First-principles data

SrCaOs₆Pt₂Sb₂₄ (R3̄, rhombohedral); r2SCAN; unit cell volume (hexagonal axes): 2482 Å³; number of atoms in the cell: 102
LiBaGdS₃ (Cmcm, orthorhombic); r2SCAN; unit cell volume: 579.4 Å³; number of formula units Z: 4
MgAg2Sn (P4/mmm); BEEF-vdW; volume of the unit cell: 82.60 Å³; number of atoms in the cell: 4; volume per atom: 20.65 Å³
BaSr₃S₄ (Cmmm, orthorhombic); optB88-vdW; volume of the unit cell: 467.1 Å³; number of formula units Z: 2
BaTi₂AlO₆ (Cm, monoclinic); MACE-MPA-0 (machine-learned potential); unit cell volume (Z = 2): 228.0 Å³; volume per atom: 11.40 Å³
Mg₆SeS₂Te₃ (P31m, trigonal); HSE06; cell volume V: 340.7 Å³; number of atoms in the cell: 12
KInH₂ (Cmcm, orthorhombic); LDA; volume of the unit cell: 311.3 Å³; number of formula units Z: 4; volume per atom: 19.46 Å³
NiAs-type ScTe (P63/mmc); r2SCAN; conventional cell volume: 102.7 Å³; number of formula units Z: 2
Cs₂ZnF₄ (I4/mmm, tetragonal); HSE06; conventional cell volume: 271.4 Å³; number of atoms in the cell: 14; volume per atom: 19.39 Å³
BaCo₂Ge (P6₃/mmc, hexagonal); SevenNet-l3i5 (machine-learned potential); volume of the conventional unit cell (Z = 2): 166.2 Å³; volume per atom: 20.77 Å³
Mo2RhCo (Pmmm); GAM; unit cell volume (Z = 1): 55.52 Å³
Ba₂AgGe (P2₁/m, monoclinic); r2SCAN; volume of the conventional unit cell: 280.8 Å³; number of atoms in the cell: 8